DFT results

HSE predicts that AlGaSSe₂ (Imm2, orthorhombic) has a total-energy difference E − E(ordered Pmm2) of 0.169 meV atom⁻¹.